First-principles data

compound & space group & theory & remark & result \\
\hline
Ti$_{6}$TaZn$_{3}$Ga$_{18}$ & No. 148 & r2SCAN & - & volume of the unit cell (hexagonal axes) 1274 Å³; number of formula units Z 3 \\
Au$_{3}$O$_{2}$(CO$_{3}$)$_{2}$ & No. 14 & r2SCAN & - & volume of the unit cell (26 atoms) 354.9 Å³; volume per atom 13.65 Å³ \\
Fe$_{2}$MnSi & No. 225 & PBE0 & - & volume of the unit cell (Z = 4) 205.8 Å³ \\
Ge3C & Pmn21 & PBE & - & volume of the unit cell (8 atoms) 141.6 Å³ \\
HfPtGa & No. 187 & PET-OMAD-S (machine-learned potential) & - & volume of the unit cell (3 atoms) 49.63 Å³ \\
thiospinel ZnCo$_{2}$S$_{4}$ & - & r2SCAN & - & volume of the unit cell (56 atoms) 879.8 Å³ \\
α-V2O5 & Pmmn & LDA & doubtful: it relaxed to a cell whose proportions differ from the given one's by over 8% & volume of the unit cell (14 atoms) 162.5 Å³ \\
ZrNbO$_{4}$ & No. 12 & r2SCAN & - & volume of the unit cell 285.4 Å³; number of formula units Z 4; volume per atom 11.89 Å³ \\
L12 Fe3Pt & Pm-3m & SevenNet-0 (machine-learned potential) & - & volume of the unit cell 52.31 Å³; number of atoms in the cell 4; volume per atom 13.08 Å³ \\
Au$_{4}$Al$_{5}$Zn$_{3}$ & No. 111 & PET-OMat-S (machine-learned potential) & - & volume of the unit cell 225.1 Å³; number of formula units Z 1 \\
Nb$_{2}$O$_{5}$ & No. 10 & PBEsol & - & volume of the unit cell (7 atoms) 95.96 Å³; volume per atom 13.71 Å³ \\
In4GaP5 & I-4m2 & PBE & - & volume of the unit cell 505.6 Å³; number of formula units Z 2 \\